Calculated properties

compound, space group, theory, intraband plasma frequency [eV], RMS Fermi velocity [×10⁵ m/s], interconnect figure of merit ρλ [×10⁻¹⁶ Ω m²], minimum plasma energy ħω_p [eV], maximum plasma frequency [eV], ρ_0λ along the best axis [×10⁻¹⁶ Ω m²]
Nb2WMn, "P4/mmm, #123", r²SCAN, 4.62, 5.23, 12.6, 3.20, 5.19, 9.97